DFT results

compound; space group; theory; result
fluorite-type strontium chloride; Fm3̄m, #225; PBE+D3(BJ); "volume of the unit cell 342.5 Å³; number of formula units Z 4"
rock salt silicon carbide; -; PBE; volume of the unit cell (Z = 4) 66.77 Å³
Tl4Te2SeS; Pmc21; r2SCAN+rVV10; volume of the unit cell (16 atoms) 484.6 Å³
half-Heusler DyNiSb; -; r2SCAN; "volume of the unit cell 251.0 Å³; number of formula units Z 4"
half-Heusler LiMgAs; -; r2SCAN; "volume of the unit cell 233.5 Å³; number of formula units Z 4"
tetragonal ordered LiI₀.₅Cl₀.₅; P4/mmm, #123; PBEsol; volume of the unit cell (4 atoms) 86.42 Å³
hexagonal MgTlIn; P6̄2m, #189; r2SCAN; "volume of the unit cell 234.5 Å³; number of atoms in the cell 9"
rhombohedral Sr₄N₂HCl; R3̄m, #166; optPBE-vdW; volume of the unit cell (hexagonal axes, 24 atoms) 522.0 Å³
delafossite copper gallium oxide; R3̄m, #166; PET-OMAD-S (machine-learned potential); "volume of the unit cell (hexagonal axes) 130.9 Å³; number of atoms in the cell 12"
hexagonal Sc₃RuIr₂Pb₃; P6̄2m, #189; PET-OMAD-S (machine-learned potential); "volume of the unit cell 170.4 Å³; number of atoms in the cell 9"
tetragonal Au₂CdSiSe₄; I4̄, #82; PBEsol; "volume of the unit cell 396.8 Å³; number of atoms in the cell 16; volume per atom 24.80 Å³"
triclinic Sr₁₂Mn₆O₂₃; P1̄, #2; r2SCAN+U+rVV10; "volume of the unit cell 537.5 Å³; number of formula units Z 1"